DFT results

With DFT-r2SCAN, we obtain for the (110) surface of VCrRuGa [F-43m] (6.3 Å film) (remark: doubtful) a net moment of 0.54 μB per atom.
Calculations on Zn3IrZr4 [Pmmm, orthorhombic] with DFT-r2SCAN yield a nearest neighbours (Zr–Ir) of 2.82 Å and a nearest neighbours (Zr–Zn) of 2.83 Å.
Calculations on La2PtAu [Amm2] with DFT-r2SCAN yield a permittivity at 633 nm (ε1) of -4.6 and a permittivity at 633 nm (ε2) of 11.
With r²SCAN+rVV10 with HSE06 band edges, we obtain for the WSeS/WS2 vdW heterojunction an electron barrier from the lower sheet into the upper of -0.193 eV.